Calculated properties

Crystal & Symmetry & Functional & Result \\
\hline
orthorhombic Sc$_{4}$Zn$_{6}$SiGe & Fmm2 & r2SCAN & volume of the conventional unit cell 812.2 Å³; number of formula units Z 4 \\
orthorhombic BeHg$_{2}$S$_{3}$ & Imm2 & PET-OMat-S (machine-learned potential) & conventional cell volume 263.4 Å³; number of formula units Z 2 \\
triclinic CaAlC$_{2}$ & P-1 & r2SCAN+rVV10 & unit cell volume 627.8 Å³; number of atoms in the cell 48; volume per atom 13.08 Å³ \\
orthorhombic LaScS$_{3}$ & Pnma & r2SCAN & unit cell volume 433.4 Å³; number of formula units Z 4 \\
rhombohedral CaYIr$_{3}$Zn & R3m & r2SCAN & unit cell volume (hexagonal axes, 18 atoms) 317.9 Å³ \\
cubic ZrTe$_{3}$O$_{8}$ & Ia-3 & HSEsol & volume of the unit cell (96 atoms) 1426 Å³ \\
triclinic SrCaPb$_{4}$O$_{10}$ & P1 & PBEsol & cell volume V 242.1 Å³; number of formula units Z 1 \\
zinc-blende cadmium(II) sulfide & F-43m & PET-OMAD-S+D3(BJ) (machine-learned potential) & volume of the conventional unit cell (Z = 4) 192.3 Å³ \\
monoclinic Sc$_{6}$Mn$_{3}$Al$_{2}$GaC$_{3}$ & C2/m & PBEsol & cell volume V 445.0 Å³; number of formula units Z 2 \\
In2AlGaAs4 & Pm & PBE & volume of the conventional unit cell (8 atoms) 211.8 Å³ \\
monoclinic HgZn$_{5}$Se$_{6}$ & Pm & PET-OMat-S (machine-learned potential) & conventional cell volume 296.7 Å³; number of atoms in the cell 12; volume per atom 24.72 Å³ \\
monoclinic BiTe$_{2}$ & C2/m & r2SCAN+D3(BJ) & unit cell volume 842.1 Å³; number of atoms in the cell 24 \\
orthorhombic tristrontium diarsenide & Immm & r2SCAN+rVV10 & unit-cell volume (10 atoms) 398.3 Å³; volume per atom 39.83 Å³ \\
monoclinic HfZr$_{3}$Se$_{4}$S$_{4}$ & C2 & r2SCAN & unit cell volume 607.2 Å³; number of formula units Z 2 \\
cubic Ag$_{3}$VTe$_{4}$ & P-43m & vdW-DF & unit cell volume 281.7 Å³; number of atoms in the cell 8; volume per atom 35.21 Å³ \\
orthorhombic TiIrO$_{4}$ & Pmmm & PBE & unit cell volume 130.3 Å³; number of atoms in the cell 12 \\